monoclinic RuCoSr2O6 [C2/m, monoclinic]
functional: r2SCAN+U
unit cell volume: 492.0 Å³
number of atoms in the cell: 40

trigonal Nb2YKCs2O8 [P3m1, trigonal]
functional: r2SCAN+D3(BJ)
unit cell volume: 269.4 Å³
number of formula units Z: 1